{"compound": "Ti3Mo2Pt", "space_group": "P4/mmm", "method": "r²SCAN", "unit cell volume (6 atoms) [Å³]": 93.90, "volume per atom [Å³]": 15.65}
{"compound": "Mg3Hf2TiZr3Pd3", "space_group": "Cmm2", "method": "PET-OMat-S (machine-learned potential)", "unit cell volume [Å³]": 475.6, "number of atoms in the cell": 24}
{"compound": "Hf3ZrNi4Ga2Sb2", "space_group": "C2", "method": "SevenNet-0 (machine-learned potential)", "unit cell volume [Å³]": 434.6, "number of formula units Z": 2, "volume per atom [Å³]": 18.11}
{"compound": "YZnSbO", "space_group": "P4/nmm", "method": "GGA-PBEsol", "unit cell volume [Å³]": 151.6, "number of formula units Z": 2, "volume per atom [Å³]": 18.95}
{"compound": "LaRhP", "space_group": "P6_3/mmc", "method": "GGA-PBEsol", "unit cell volume [Å³]": 119.9, "number of atoms in the cell": 6}
{"compound": "Ba2As2O7", "space_group": "Imma", "method": "SevenNet-l3i5 (machine-learned potential)", "unit cell volume (Z = 4) [Å³]": 601.7, "volume per atom [Å³]": 13.67}
{"compound": "Ni6MoSi6", "space_group": "P6/mmm", "method": "GGA-PBE", "unit cell volume (13 atoms) [Å³]": 155.0, "volume per atom [Å³]": 11.92}
{"compound": "RaAg", "space_group": "Pm-3m", "method": "r²SCAN", "unit cell volume (2 atoms) [Å³]": 74.26, "volume per atom [Å³]": 37.13}